Calculated properties

| Compound | Space group | Case | Method | Remark | Result | experiment |
|---|---|---|---|---|---|---|
| AgGaS2 | Cc | - | r²SCAN | - | min. optical phonon freq. at Γ (imag. as negative) 32.59 cm-1; mean coefficient of linear thermal expansion at T = 300 K 6.230 10⁻⁶/K; Grüneisen coefficient at a temperature of 300 K 0.724; heat capacity Cp at 300 K 91.20 J/(mol K); S(298.15 K) 137.12 J/(mol K) | AgGaS2 (I-42d): heat capacity = 97.6 J/(mol K) (292 K), standard entropy = 145.1 J/(mol K) (298 K, EMF); AgGaS2 (chalcopyrite, I-42d): linear thermal expansion coefficient = 3.33 10⁻⁶/K (301 K, average over axes, X-ray powder diffraction) |
| ScCo4Sb2 | P42/mnm | (100) surface, 7.3 Å film | PBEsol+DMFT | - | Sommerfeld constant 101.85 mJ/(mol K²) | - |
| TaIrCo4 | F-43m | - | PBEsol+DMFT | - | Sommerfeld constant 74.64 mJ/(mol K²) | - |
| Ti3In | Pm-3n | - | PBEsol+DMFT | - | Sommerfeld constant 15.964 mJ/(mol K²) | - |
| MoAg | Pm-3m | - | PBEsol+DMFT | - | Sommerfeld constant 9.178 mJ/(mol K²) | - |
| CoNi8Rh4 | C2/m | - | r²SCAN | - | distance to the convex hull 7 meV atom⁻¹; cohesive energy (E_coh) 4.90 eV atom⁻¹; N(EF) 0.93 per eV per atom; Sommerfeld constant without mass enhancement 28.5 mJ/(mol K²); density 10.21 g/cc | - |
| NbV3Cr2Co2 | I4mm | - | PBEsol+DMFT | - | Sommerfeld constant 31.488 mJ/(mol K²) | - |
| InNi2Ga | P4/mmm | - | PBEsol+DMFT | - | Sommerfeld constant 4.580 mJ/(mol K²) | - |
| YNiAs2 | P4/nmm | - | r²SCAN | - | distance to the convex hull 97 meV atom⁻¹; cohesive energy (E_coh) 4.59 eV atom⁻¹; N(EF) 0.77 per eV per atom; Sommerfeld constant without mass enhancement 7.28 mJ/(mol K²); density 6.76 g/cc | - |
| Si81N19 glass (ρ = 2.289 g/cm³) | - | - | r2SCAN+rVV10 | a learned potential made the glass | S_vib(300 K) 2.14 k_B per atom; zero-point energy (ZPE) 71.2 meV atom⁻¹ | - |
| Ca2Ta2O7 | Fd-3m | - | r2SCAN, harmonic, at constant volume | - | harmonic heat capacity CV at 298 K (r2SCAN) 214 J/(mol K) | - |
| Zn3InN3 | P-4m2 | - | PET-MAD, harmonic, at constant volume, on a structure that the potential relaxed and DFT didn't | - | harmonic vibrational heat capacity at T = 298 K using a machine-learning force field (MLFF) 142.1 J/(mol K) | - |